* Y6Ga2Se9S3 (space group P1, #1): HSE unit cell volume (20 atoms) 503.5 Å³